Simulation summary

Task: estimate the PBEsol result for Al<sub>2</sub>GeTe (I-42d, no. 122).
Answer: cell volume V 425.0 Å³ and number of atoms in the cell 16

Q: What does MACE-MPA-0 (machine-learned potential) give for ReMn<sub>3</sub>Zn<sub>4</sub> (P4/mmm, no. 123)?
A: The cell volume V (Z = 1) is 111.0 Å³ and the volume per atom is 13.87 Å³.

Q: What does r2SCAN+SOC give for Mg<sub>5</sub>Ir<sub>6</sub>Al (Immm, no. 71)?
A: The cell volume V (Z = 2) is 347.4 Å³.

Task: estimate the HSE06 result for Cs<sub>4</sub>Cu<sub>3</sub>Ag (Pmm2, no. 25).
Answer: cell volume V 348.0 Å³ and number of formula units Z 1

Q: What does PBE give for LaGaSe<sub>3</sub> (Imma, no. 74)?
A: The cell volume V (Z = 4) is 515.0 Å³.

Q: What does r2SCAN+U give for BaPuCl<sub>4</sub> (C2/c, no. 15)?
A: The cell volume V is 710.9 Å³ and the number of atoms in the cell is 24.

Task: estimate the r2SCAN result for La<sub>4</sub>ZrN<sub>4</sub> (R-3m, no. 166).
Answer: cell volume V (hexagonal axes) 513.5 Å³ and number of atoms in the cell 27

Q: What does PET-OMAD-S (machine-learned potential) give for Cs<sub>2</sub>PbZn<sub>2</sub>S<sub>4</sub> (C2/m, no. 12)?
A: The cell volume V (Z = 2) is 481.3 Å³.

Q: What does PBEsol give for V2TiZr2N5 (R3m)?
A: The cell volume V (hexagonal axes) is 297.8 Å³ and the number of formula units Z is 3.

Q: What does r2SCAN give for Pd<sub>2</sub>IrTe<sub>3</sub> (Pnma, no. 62)?
A: The cell volume V (24 atoms) is 512.4 Å³.

Q: What does r2SCAN give for Ac<sub>3</sub>Pd<sub>2</sub>As<sub>2</sub> (R-3m, no. 166)?
A: The cell volume V (hexagonal axes, 21 atoms) is 620.3 Å³ and the volume per atom is 29.54 Å³.

Q: What does RPBE give for Ta2Se5 (C2/m) (remark: doubtful: it relaxed to a cell whose proportions differ from the given one's by over 8%)?
A: The cell volume V (14 atoms) is 527.3 Å³ and the volume per atom is 37.66 Å³.

Task: estimate the r2SCAN result for Zr<sub>3</sub>Sb (I-4, no. 82).
Answer: cell volume V 742.4 Å³ and number of atoms in the cell 32

Task: estimate the PBEsol result for Ga<sub>2</sub>SiO<sub>5</sub> (Cmcm, no. 63).
Answer: cell volume V (32 atoms) 323.5 Å³

Task: estimate the SevenNet-0 (machine-learned potential) result for Na<sub>2</sub>LiAg<sub>2</sub>F<sub>5</sub> (Imm2, no. 44).
Answer: cell volume V 271.1 Å³, number of atoms in the cell 20 and volume per atom 13.56 Å³

Task: estimate the r2SCAN result for VOs<sub>2</sub>Be (Fm-3m, no. 225).
Answer: cell volume V (Z = 4) 198.4 Å³

Q: What does PBEsol give for Co<sub>3</sub>CuAl<sub>4</sub> (P4/mmm, no. 123)?
A: The cell volume V (8 atoms) is 93.18 Å³.

Task: estimate the HSE12 result for Ca<sub>3</sub>YLu<sub>2</sub>Ni<sub>6</sub> (Cmmm, no. 65).
Answer: cell volume V (24 atoms) 465.4 Å³ and volume per atom 19.39 Å³

Q: What does PBEsol give for Al<sub>5</sub>P<sub>4</sub>As (I-4, no. 82)?
A: The cell volume V is 419.7 Å³ and the number of formula units Z is 2.

Task: estimate the r2SCAN result for Na<sub>2</sub>Li<sub>3</sub>Si<sub>2</sub>H<sub>13</sub> (P321, no. 150).
Answer: cell volume V (Z = 1) 200.6 Å³

Q: What does r2SCAN give for scandium oxysulphide (P6<sub>3</sub>/mmc, no. 194)?
A: The cell volume V is 135.6 Å³ and the number of atoms in the cell is 10.

Task: estimate the r2SCAN result for B<sub>3</sub>AlP<sub>2</sub>Sb<sub>2</sub> (Amm2, no. 38).
Answer: cell volume V 270.5 Å³ and number of atoms in the cell 16

Task: estimate the PBEsol result for Ag3Pb (Fm-3m).
Answer: cell volume V 308.5 Å³, number of formula units Z 4 and volume per atom 19.28 Å³

Task: estimate the r2SCAN+rVV10 result for CaNiIn<sub>4</sub> (Cmcm, no. 63).
Answer: cell volume V (24 atoms) 527.8 Å³